Simulation summary

formula  space group  method  E_above_hull [meV/atom]  cohesion energy [eV atom⁻¹]  theoretical density [g cm⁻³]  formation energy with SOC [eV atom⁻¹]
CsAc2(IO6)(O2)  P2/m  DFT (r2SCAN)  13  4.64  7.06  -1.987